Simulation summary

* RbTlSiTe2S (C2/m): r2SCAN+rVV10 shifted to the HSE06 gap computed absorption onset relative to the band gap 0.15 eV, photon energy hν at the 10 per micron onset of direct absorption 2.90 eV, direct absorption coefficient at 589 nm 0.00 per μm, ideal solar conversion efficiency of a 0.5 micron thick PV cell without phonon-assisted absorption 13.8 %
* AgTe (Pnma): r2SCAN+rVV10 shifted to the HSE06 gap computed absorption onset relative to the band gap 0.11 eV, photon energy hν at the 10 per micron onset of direct absorption 1.34 eV, direct absorption coefficient at 589 nm 67 per μm, ideal solar conversion efficiency of a 0.5 micron thick PV cell without phonon-assisted absorption 25.3 %
* monoclinic CeTaO4 (P21/c): r2SCAN+U shifted to the HSE06 gap computed absorption onset relative to the band gap 0.07 eV, photon energy hν at the 10 per micron onset of direct absorption 6.05 eV, direct absorption coefficient at 589 nm 0.00 per μm, ideal solar conversion efficiency of a 0.5 micron thick PV cell without phonon-assisted absorption 6.5 %